With GGA-PBEsol, we obtain for CoCuAl [F-43m] (remark: another spin order may be lower) a magnetic moment per formula unit of 0.60 μB. Calculations on KCaBi [Pnma] with r2SCAN+rVV10 yield a net moment of 0.00 μB/formula unit. With r2SCAN+rVV10, we obtain for Na3NiGe3 [Cmcm] a total spin moment of 0.00 μB per formula unit. Calculations on Ga2BiTe [P4/mmm] with r2SCAN+rVV10 yield a net moment per formula unit of 0.00 μB. Calculations on Ba3Mn2MoO9 [P-3m1] with r2SCAN+U yield a net magnetic moment of 8.00 μB/formula unit. With r2SCAN+rVV10, we obtain for CsLa7As4Te2Se [I-4m2] (remark: the magnetic order is undecided) a net magnetic moment per formula unit of 0.65 μB. Calculations on Au2ZrCl6 [C2/m] with r2SCAN+rVV10 yield a total spin moment of 0.00 μB per formula unit. Calculations on Ba2Mg3Ga2 [C2/m] with r²SCAN yield a magnetic moment of 0.40 μB/formula unit. Calculations on spinel GeFe2O4 with r²SCAN (remark: other calculations of this phase find no net moment) yield a net magnetic moment of 8.00 μB/formula unit. With r2SCAN+U, we obtain for LiMo3O(PO4)3 [P21/m] a total magnetic moment of 2.0 μB/formula unit. Calculations on Nb2P5 [C2/m] with r²SCAN yield a magnetic moment per formula unit of 0.00 μB. Calculations on Tl2Pt3Sb2O12 [C2/m] with r2SCAN+rVV10 yield a magnetic moment of 0.00 μB/formula unit. With r²SCAN, we obtain for Tc6RuRh [Amm2] a total spin moment per formula unit of 0.00 μB. Calculations on Ra2AcPaO6 [Fm-3m] with r²SCAN yield a net moment of 0.00 μB/formula unit. Calculations on NbNiRuPt [Pmmm] with r²SCAN yield a magnetic moment of 0.70 μB per formula unit. Calculations on Cu2O(PO4) [C2/m] with r²SCAN yield a magnetic moment of 0.00 μB per formula unit.